Calculated properties

| compound | space group | theory | bulk elastic modulus [GPa] |
|---|---|---|---|
| K2Na2P4O12·2H2O | #2 | r2SCAN | 28 |